Simulation summary

* Na2SnSe3 (C2/m, no. 12): r2SCAN+rVV10 E_hull 0.0 meV/atom, atomization energy per atom 3.26 eV per atom, crystal density 4.62 g cm⁻³, formation energy with SOC -0.946 eV per atom; vs measured: Na2SnSe3 (monoclinic): density 3.92 g/cm³ (experimental density)
* Yb2MnS4 (Fd-3m, no. 227): r²SCAN E_hull 54 meV/atom, atomization energy per atom 4.49 eV per atom, crystal density 5.38 g cm⁻³, formation energy with SOC -1.791 eV per atom, DOS at the Fermi level (SOC included) 0.71 per eV per atom; vs measured: density 5.36 g/cm³ (spinel)
* CuGaSe2(110)/Si(110) junction: r2SCAN+rVV10 work of separation per unit area 2.05 J/m², shortest distance across the interface 2.23 Å, dipole potential step across the interface -0.283 eV
* a-Al0.7Ba0.3O1.35/4H-SiC heterojunction: dielectric-dependent PBE0 (remark: a learned potential made the glass) theoretical insulator band gap 6.639 eV
* UO3 (P-3m1, no. 164): r2SCAN+rVV10 formation energy per atom -3.12 eV per atom; vs measured: UO3 (phase not stated): formation enthalpy -294 kcal/mol (298 K)
* K2Hg7(0001) surface (P-3m1, no. 164), terminated by K over 3 Hg: r²SCAN E_vac − EF 2.44 eV
* Mg2P2Se6 (R-3, no. 148), Cl_Se: r2SCAN+rVV10 with HSE06 band edges (+/0) charge transition level above the VBM 1.05 eV, (+/0) charge transition level below the CBM 1.95 eV, (0/-) charge transition level above the VBM 1.35 eV, (0/-) charge transition level below the CBM 1.65 eV
* Pd3Cu13 (Amm2): r²SCAN N_4d(EF) of Pd in states/(eV·Pd atom) 0.23, N_3d(EF) of Cu in states/(eV·Cu atom) 0.11
* ZrTi2C (Cmcm, no. 63): r²SCAN formation energy per atom -0.53 eV per atom
* Mg5Ni4Ag (P4/mmm): r²SCAN volume per atom 14.6 Å^3/atom
* In2Al2P3As (P-4m2), +3% uniaxial strain along [110], other dimensions held: HSE06 wavenumber of the lowest-lying optical phonon at the Brillouin zone centre (negative if imaginary) 57.56 cm⁻¹
* Lu5Re2O12 (C2/m, no. 12): r²SCAN theoretical bandgap energy 0.12 eV